At the r²SCAN+U level, Fe2AlO4 [P4_122, tetragonal] shows an in-plane (ab) electron effective mass of 19 m0 and an electron effective mass along the c axis of 4.7 m0. According to DFT-r2SCAN, NaInF4 [P3_1, trigonal] has an in-plane (ab) electron effective mass of 0.53 m0 and an electron effective mass along the c axis of 0.54 m0. According to r²SCAN+rVV10, Cs4TlBr5 [I4] has an electron effective mass along the c axis of 0.25 m0. According to r²SCAN+rVV10, KBSe4 [C2/c, monoclinic] has an electron m* at 19° relative to the a axis of 0.26 m0, an electron mass 19° off the ab-plane normal of 2.4 m0 and an electron effective mass along the b axis of 7.5 m0. According to r²SCAN+U, Li5Mn5O12 [C2/m, monoclinic] has an effective electron mass in the a direction of 1.8 m0 and an electron effective mass along the b axis of 2.7 m0. According to r²SCAN+rVV10, C12H4O2S5 [P-1, triclinic] has an electron effective mass at 23° from [011] of 1.9 m0, a me* at 21° from the (100) plane normal of 2.9 m0 and an electron effective mass at 10° from [11−1] of 5.4 m0. According to DFT-r2SCAN, Na2(H2SeO3)(SeO4)·H2O [Cmc21] has an electron effective mass along the c axis of 1.4 m0, an electron effective mass along the b axis of 2.9 m0 and an effective electron mass in the a direction of 4.5 m0. According to DFT-r2SCAN, Rb3(SO4)F [I4/mcm, tetragonal] has an in-plane (ab) electron effective mass of 0.47 m0 and an electron effective mass along the c axis of 0.45 m0. At the DFT-r2SCAN level, BaH2P2O6·2H2O [C222_1, orthorhombic] shows an electron effective mass along the b axis of 0.73 m0, an electron effective mass along the c axis of 1.0 m0 and an effective electron mass in the a direction of 1.3 m0. At the DFT-r2SCAN level, Na2PbP2O7 [P-1] shows an electron effective mass at 19° from [110] of 0.73 m0, an electron effective mass at 5° from [101] of 1.5 m0 and an electron effective mass at 23° from [1−1−1] of 2.8 m0. At the r²SCAN+rVV10 level, TlSbTeSe [R3m, rhombohedral] shows an in-plane (ab) electron effective mass of 0.13 m0 and an electron effective mass along the c axis of 0.10 m0. According to DFT-r2SCAN, Ca2Ti2O5Se2 [C2/m, monoclinic] has an effective mass mn* for electrons 5° away from the c axis of 0.24 m0, an electron effective mass along the b axis of 0.91 m0 and a me* at 5° from the (100) plane normal of 0.95 m0. According to DFT-r2SCAN, BaZn3V2O8(OH)2 [R-3m, rhombohedral] has an in-plane (ab) electron effective mass of 3.3 m0 and an electron effective mass along the c axis of 4.4 m0. At the DFT-r2SCAN level, lanthanum hydride oxide [P4/nmm, tetragonal] shows an in-plane (ab) electron effective mass of 0.65 m0 and an electron effective mass along the c axis of 0.80 m0. At the r²SCAN+U level, NaFe3V3O12 [P1, triclinic] shows an effective electron mass in the a direction of 5.8 m0. At the r²SCAN+rVV10 level, Fr3H2Cl [P-3m1, trigonal] shows an in-plane (ab) electron effective mass of 0.43 m0 and an electron effective mass along the c axis of 0.51 m0. According to r²SCAN+rVV10, CsHBr2 [I4/mcm, tetragonal] has an in-plane (ab) electron effective mass of 0.40 m0 and an electron effective mass along the c axis of 0.38 m0. At the DFT-r2SCAN level, K2SnAs2O6 [P-3m1, trigonal] shows an in-plane (ab) electron effective mass of 0.40 m0 and an electron effective mass along the c axis of 9.8 m0. At the r²SCAN+U level, MgNi2(SeO3)2Cl2 [C2/m, monoclinic] shows an electron mass 21° off the ab-plane normal of 9.4 m0, an electron effective mass at 6° from [10−1] of 24 m0 and an electron effective mass along the b axis of 36 m0. At the r²SCAN+rVV10 level, Sn2TeBr2 [R-3m] shows an in-plane (ab) electron effective mass of 0.19 m0 and an electron effective mass along the c axis of 1.8 m0. At the r²SCAN+rVV10 level, C8H15N3O3S [P-1, triclinic] shows a me* at 4° from the (100) plane normal of 4.6 m0, an electron effective mass at 4° from the b axis of 10 m0 and an electron mass 4° off the ab-plane normal of 35 m0. According to r²SCAN+rVV10, MgMnTe2 [R3m, rhombohedral] has an in-plane (ab) electron effective mass of 1.6 m0 and an electron effective mass along the c axis of 7.2 m0. At the DFT-r2SCAN level, TbDyO2(CN2) [P3m1, trigonal] shows an in-plane (ab) electron effective mass of 0.62 m0 and an electron effective mass along the c axis of 1.3 m0. At the r²SCAN+rVV10 level, Ba2Bi2O2S3 [C2/m, monoclinic] shows an electron effective mass along the b axis of 0.17 m0, an electron effective mass at 11° from [101] of 2.2 m0 and an electron effective mass at 12° from [10−1] of 5.6 m0. According to DFT-r2SCAN, CoCr2SeS3 [Imm2] has an effective electron mass in the a direction of 2.4 m0, an electron effective mass along the b axis of 2.5 m0 and an electron effective mass along the c axis of 2.8 m0. At the DFT-r2SCAN level, TmCuS2 [Pnma, orthorhombic] shows an electron effective mass along the b axis of 0.31 m0, an electron effective mass along the c axis of 2.4 m0 and an effective electron mass in the a direction of 2.8 m0. According to r²SCAN+rVV10, CsPuSnSe3 [P2_1/m, monoclinic] has an electron effective mass along the b axis of 2.1 m0 and an electron effective mass at 4° from [101] of 8.0 m0. According to r²SCAN+U+rVV10, V3TeI4Br3 [P1, triclinic] has an electron effective mass at 12° from the b axis of 4.0 m0, an electron mass 11° off the ab-plane normal of 7.2 m0 and an electron m* at 10° relative to the a axis of 14 m0. According to DFT-r2SCAN, ErCuW2O8 [P-1, triclinic] has an electron effective mass at 21° from [011] of 1.1 m0, an effective mass mn* for electrons 15° away from the c axis of 1.6 m0 and a me* at 6° from the (100) plane normal of 6.2 m0. At the DFT-r2SCAN level, LuBi(BO3)2 [R-3] shows an in-plane (ab) electron effective mass of 1.1 m0 and an electron effective mass along the c axis of 1.4 m0. According to DFT-r2SCAN, Pb3AlF9·H2O [P-1, triclinic] has an electron effective mass at 2° from [110] of 0.91 m0, a conduction-band effective mass along the [1−10] axis of 1.2 m0 and an electron mass 2° off the ab-plane normal of 9.2 m0. At the r²SCAN+rVV10 level, GdBiOSe2 [P4/nmm] shows an in-plane (ab) electron effective mass of 0.13 m0 and an electron effective mass along the c axis of 3.6 m0.